First-principles data

According to linear response in r2SCAN, Hf3Tc3GaGe2 [P-62m] has a λ of 0.54.
According to DFT (r2SCAN), In4GaP5 [Imm2] (-3.6% uniaxial strain along [001]) has a direction-averaged hole mass m_h (harmonic mean) of 0.191 mₑ, an energy relative to the unstrained structure of 6.527 meV atom⁻¹ and a uniaxial stress (tension positive) of -2.239 GPa.